Simulation summary

r²SCAN predicts that Sc2CO (C2/c) has a stiffness matrix element C46 of -1.4 GPa. r2SCAN+U gives Li2PuCl6 (P4_2/mnm) an E above hull of 0.0 meV atom⁻¹ and a mass density of 3.59 g/cm³.